At the r2SCAN+rVV10 level, cubic HfO₂(111) with an InN(0001)A overlayer shows a work of separation of 0.954 J/m^2, a shortest distance across the interface of 1.49 Å and an interfacial dipole energy of 0.689 eV.
According to r2SCAN+rVV10, GaAs(100) with a SmSF(001) overlayer, coincidence cell 2 has a work of separation of 1.10 J/m^2, a shortest distance across the interface of 2.58 Å and an interfacial dipole energy of -0.0387 eV.
According to r2SCAN+rVV10, Fd-3m Bi2Ir2O7(100) on P4/nmm CaHCl(001) (remark: this method failed a lab check: work of separation) has a work of separation of 0.26 J/m^2.
According to r2SCAN+rVV10, Pb₃O₄(110) with a hexagonal MoTe₂(0001) overlayer has a work of separation of 0.314 J/m^2, a shortest distance across the interface of 3.57 Å and an interfacial dipole energy of 0.0738 eV.
At the r2SCAN+rVV10 level, MgGeAs₂(100) with a Ti₂AlC(0001) overlayer (remark: this method failed a lab check: work of separation) shows a work of separation of 3.35 J/m^2.
According to r2SCAN+rVV10, CuZn(110) on top of TaC(001) has a work of separation of 1.94 J/m^2, an adhesion work (no more than twice the surface energy of the metal) of 1.94 J/m^2, an angle of contact of 78 deg and a metal–substrate distance of 2.30 Å.
According to r2SCAN+rVV10, CuInSe₂(101) with an InAs(110) overlayer, coincidence cell 2 has a work of separation of 0.638 J/m^2, a shortest distance across the interface of 2.42 Å and an interfacial dipole energy of -0.414 eV.
At the r2SCAN+rVV10 level, P63/mmc Cd(0001) on Im-3m W(111) shows a work of separation of 2.83 J/m^2, a shortest distance across the interface of 2.79 Å and a ΔΦ (Cd relative to W) of -0.297 eV.
According to r2SCAN+rVV10, SnSe₂(0001) with a LiNbO₂(0001) overlayer has a work of separation of 0.861 J/m^2, a shortest distance across the interface of 2.51 Å and an interfacial dipole energy of -3.87 eV.
According to r2SCAN+rVV10, Bi₁₂GeO₂₀(100) with a cubic GaN(100) overlayer has a work of separation of 2.90 J/m^2, a shortest distance across the interface of 1.84 Å and an interfacial dipole energy of 3.98 eV.
According to r2SCAN+rVV10, R32 Ni3Se2(10-11) on P63/mmc BaAgSb(10-10) (remark: this method failed a lab check: work of separation) has a work of separation of 0.777 J/m^2.
At the r2SCAN+rVV10 level, Ru(101̄1) with a Ta₄AlC₃(0001) overlayer, coincidence cell 3 shows a work of separation of 5.87 J/m^2, a shortest distance across the interface of 2.44 Å and a ΔΦ (Ta₄AlC₃ relative to Ru) of -0.133 eV.
At the r2SCAN+rVV10 level, Sr(001) on MgF2(110) (rutile structure) (remark: this method failed its lab check) shows a work of separation of 0.64 J/m^2, an adhesion work (no more than twice the surface energy of the metal) of 0.64 J/m^2 and an angle of contact of 58 deg.
According to r2SCAN+rVV10, Rb₂HgO₂(001) with a KBr(100) overlayer has a work of separation of 0.185 J/m^2, a shortest distance across the interface of 2.64 Å and an interfacial dipole energy of 0.924 eV.
According to r2SCAN+rVV10, Pt₂Si(100) with a TiN(100) overlayer has a work of separation of 1.74 J/m^2, a shortest distance across the interface of 1.93 Å and a ΔΦ (TiN relative to Pt₂Si) of -2.53 eV.
According to r2SCAN+rVV10, Ru(0001) on top of MoN(101̄1) has a work of separation of 3.98 J/m^2, an adhesion work (no more than twice the surface energy of the metal) of 3.98 J/m^2, an angle of contact of 76.9 deg and a metal–substrate distance of 1.73 Å.